We ran r2SCAN on SnRhSc (P6̄2m) and found that its interband ε2 (0.5 eV) is 35, its interband ε2 (0.75 eV) is 8.9, its interband ε2 (1 eV) is 7.7, its interband ε2 (1.25 eV) is 13, its interband ε2 (1.5 eV) is 14 and its interband ε2 (2 eV) is 22.

When Au₄PdBa₅ (P4/mmm) is calculated with r2SCAN, the interband ε2 (3 eV) is 4.3 and the interband ε2 (5 eV) is 6.0.

When GaSr₂Si (Amm2) is calculated with r2SCAN, the interband ε2 (0.5 eV) is 1.8, the interband ε2 (0.75 eV) is 6.2, the interband ε2 (1 eV) is 7.7, the interband ε2 (1.25 eV) is 11, the interband ε2 (1.5 eV) is 12 and the interband ε2 (2 eV) is 16.

When Rh₅NiS₈ (F4̄3m) is calculated with r2SCAN, the interband ε2 (3 eV) is 13 and the interband ε2 (5 eV) is 7.1.

We ran r2SCAN on Ga₃Pt₂Sc₂Si (Cm) and found that its interband ε2 (0.5 eV) is 30, its interband ε2 (0.75 eV) is 29, its interband ε2 (1 eV) is 22, its interband ε2 (1.25 eV) is 24, its interband ε2 (1.5 eV) is 25 and its interband ε2 (2 eV) is 23.

When Ga₃RhMg₃ (C2/m) is calculated with r2SCAN, the interband ε2 (3 eV) is 14 and the interband ε2 (5 eV) is 4.8.

We ran r2SCAN on BiGa₂In₉ (P4/mmm) and found that its interband ε2 (0.5 eV) is 207, its interband ε2 (0.75 eV) is 96, its interband ε2 (1 eV) is 49, its interband ε2 (1.25 eV) is 35, its interband ε2 (1.5 eV) is 29 and its interband ε2 (2 eV) is 20.

When ZnRu₂Nb (P4/mmm) is calculated with r2SCAN, the interband ε2 (3 eV) is 27 and the interband ε2 (5 eV) is 13.